Crystal; Space group; Theory; Constant-volume heat capacity at 50 K [J/(mol K)]; Constant-volume heat capacity at 100 K [J/(mol K)]; Constant-volume heat capacity at 200 K [J/(mol K)]; Constant-volume heat capacity at 298 K [J/(mol K)]; Constant-volume heat capacity at 600 K [J/(mol K)]; Constant-volume heat capacity at 1000 K [J/(mol K)]
monoclinic LiYW2O8; P2/c; DFT (r2SCAN); 37; 94; 176; 221; 272; 289
monoclinic K2Ti4O9; C2/m; DFT (r2SCAN); 42; 118; 228; 285; 345; 363